According to Stillinger-Weber (force field), Cd₈S₆TeSe [Pm] has a cell volume per atom of 26 Å^3/atom. According to optB86b-vdW, AlGaB₂N₄ [Amm2] (biaxially strained by -1.5% in the (001) plane) has a calculated E_gap of 3.0 eV.